First-principles data

Within SevenNet-l3i5 (machine-learned potential), trigonal Al2InN2As [P3m1, No. 156] is found to have a cell volume V of 96.44 Å³ and a number of formula units Z of 1.

Within r2SCAN, monoclinic W2Ta2O11 [C2, No. 5] is found to have a cell volume V of 1145 Å³ and a number of formula units Z of 4.

Within r²SCANh, cubic InN is found to have a volume of the conventional unit cell of 123.8 Å³, a number of formula units Z of 4 and a volume per atom of 15.47 Å³.

rhombohedral AlGaIn2O6 [R3, No. 146] was studied in PBEsol, where its cell volume V (hexagonal axes) equals 326.1 Å³ and its number of formula units Z equals 3.

Within SevenNet-l3i5 (machine-learned potential), LaLuCu2O6 [R32] is found to have a unit cell volume (hexagonal axes) of 337.2 Å³, a number of formula units Z of 3 and a volume per atom of 11.24 Å³.

Within PBE, GaAl5Sb5As [Pmm2] is found to have a unit cell volume (Z = 1) of 348.1 Å³.

tetragonal Ag3KCl4 [I-42m, No. 121] was studied in r²SCAN+rVV10, where its conventional cell volume equals 378.7 Å³ and its number of atoms in the cell equals 16.

cubic AlSc3N4 [Pm-3m, No. 221] was studied in r2SCAN, where its cell volume (8 atoms) equals 85.88 Å³ and its volume per atom equals 10.73 Å³.

cubic FeCo2Si [Fm-3m, No. 225] was studied in PET-OMat-S (machine-learned potential), where its unit cell volume (16 atoms) equals 177.3 Å³.

cubic AlPd7 [Fm-3m, No. 225] was studied in r2SCAN, where its unit cell volume equals 470.7 Å³ and its number of atoms in the cell equals 32.

Within r²SCAN+U, LaMnRhO4 [P3] is found to have a unit-cell volume of 767.3 Å³, a number of atoms in the cell of 63 and a volume per atom of 12.18 Å³.

Within r2SCAN, tetragonal Nb2NaRbO6 [P4mm, No. 99] is found to have a volume of the unit cell (10 atoms) of 143.3 Å³.